Calculated properties

YSr2S3 in P-3m1, #164 was studied in PET-OMat-S (machine-learned potential), where its unit cell volume (6 atoms) equals 150.4 Å³ and its volume per atom equals 25.07 Å³.
U2SrS6 in P-31m, #162 was studied in r²SCAN+rVV10, where its unit-cell volume (Z = 1) equals 251.1 Å³.